- hexagonal CdS (cadmium(II) sulfide) (space group No. 186), Li dopant on a Cd site, Wyckoff position 2b at (1/3, 2/3, 0.25): DD-RSH-CAM transition level above valence band (+1/-1) 0.82 eV, transition level below conduction band (+1/-1) 1.96 eV
- tetragonal SnTiO₄ (space group No. 109): r2SCAN meta-GGA density 5.66 g/cm³, energy above competing phases 49 meV/atom, cohesive energy 5.74 eV/atom
- baddeleyite titania: HSE06 hybrid DFT lowest optical phonon at the zone centre (negative if imaginary) 135.4 cm⁻¹
- tetragonal RuCuAg₂ (space group No. 119): DFT (PBEsol) energy of formation 0.53 eV/atom
- orthorhombic Hg₃Zn₂S₂Te₃ (space group No. 44), at 6 GPa: GAM density of states within about 0.2 eV of the Fermi level 0.379 states/eV per atom
- tetragonal Al₂PdIr (space group No. 123): r2SCAN meta-GGA width of hyperbolic range 0.00 eV, mean interband ε2 from 800 to 2500 nm 20
- monoclinic Pd₃NiTi₂HfAs₄ (space group No. 6): r2SCAN meta-GGA energy of formation -0.76 eV/atom
- trigonal NbTaSi₂C₄ (space group No. 156): HSE06 hybrid DFT volume 12.2 Å³/atom
- tetragonal ZrHf₃O₈ (space group No. 121), Hf interstitial: r²SCAN with HSE06 band edges (remark: further charges may be stable) transition level above valence band (+4/+2) 4.00 eV, transition level below conduction band (+4/+2) 2.15 eV, transition level above valence band (+2/+1) 4.58 eV, transition level below conduction band (+2/+1) 1.57 eV, transition level above valence band (+1/0) 4.61 eV, transition level below conduction band (+1/0) 1.54 eV
- rhombohedral GeBiTe₃ (space group No. 148), lattice parameters set to SiBiTe₃ values: B1WC calculated smallest direct gap 1.090 eV
- Ta₃B₀.₅Ga₁.₅ (space group No. 127), random mixed crystal: r2SCAN meta-GGA energy of formation -0.39 eV/atom
- tetragonal LiRb₅O₂Te (space group No. 123), Rb vacancy, Wyckoff position 1a (0, 0, 0): r²SCAN+rVV10 with HSE06 band edges (remark: further charges may be stable) emission width at 300 K (electron capture at charge 0) 0.39 eV
- Eu3GaO6 (space group Cmc21): r2SCAN meta-GGA isochoric specific heat at 298 K 0.329 J/(g K)
- La2MnIr3P4 (space group P-4m2): DFT (PBEsol) density of states within about 0.2 eV of the Fermi level 0.476 states/eV per atom, shear modulus (Hill average) 86.90 GPa, Young's modulus (Hill average) 224.8 GPa, elastic constant C11 294.1 GPa, elastic constant C12 136.4 GPa, elastic constant C13 121.9 GPa
- orthorhombic Ir₂RhNi₃ (space group No. 70): r2SCAN meta-GGA net moment 0.10 μB/atom
- Sr2ZnRhO5 (space group Cmc21): r²SCAN shifted to the HSE06 gap refractive index at 589 nm (along a) 0.36, refractive index at 589 nm (along b) 2.61, refractive index at 589 nm (along c) 2.15